First-principles data

formula; symmetry; case; method; remark; result
PrCo2Al8; Pbam; -; r2SCAN; -; average volume per atom 16.1 A^3/atom
Ca2CeMoO6; P21/c; -; r2SCAN+U shifted to the HSE06 gap; -; "refractive index in the long-wavelength limit 2.31; clamped-ion dielectric permittivity ε(∞) 5.33; refractive index at a wavelength of 589 nm 2.43; Δn (long-wavelength limit) 0.073; 589 nm birefringence 0.575; photon energy hν at the 1 per micron onset of direct absorption 1.68 eV"
In4S3; Pnnm; -; r2SCAN+rVV10; -; VB1–VB2 splitting 0.25 eV
Na2PbPuF8; Pmmm; -; r2SCAN shifted to the HSE06 gap; -; "calculated optical absorption onset relative to E_g 0.41 eV; photon energy hν at the 10 per micron onset of direct absorption 6.67 eV; direct-transition absorption coefficient α(589 nm) 0.00 per μm; ideal PCE at 0.5 μm absorber thickness (direct transitions only) 9.4 %"
BaAg2SiS2Te2; C2; +1.6% (001) biaxial strain; PBEsol; -; "strain energy 1.624 meV atom⁻¹; mean in-plane stress σ_∥ (positive = tensile) 0.617 GPa"
CSi3; Cmcm; -; PBEsol; -; average volume per atom 14.6 A^3/atom
HP-(VO)2P2O7; -; -; r2SCAN+U; -; magnetic moment 0.00 μB per atom
CaSn4Te5; R-3m; -; r2SCAN+rVV10; -; enthalpy of formation -0.58 eV/atom
LaZrBiO6; P312; -; HSE06+BSE; doubtful; "E_b (lowest direct exciton) 0.742 eV; RI at 589 nm (incl. excitons) 2.227"
ScNiIr2; P4/mmm; -; r2SCAN; -; "real dielectric function ε_1(633 nm) -6.5; ε_2 at 633 nm 22"
Mg4ZnS5; R3m; +0.75% uniaxial strain along [11-20]; PBEsol; -; average volume per atom 21.9 A^3/atom
ordered GaP0.75As0.25; P3m1; +0.5% (11-20) biaxial strain; PBEsol+D3(BJ); -; "strain energy 0.581 meV atom⁻¹; mean in-plane stress σ_∥ (positive = tensile) 0.902 GPa"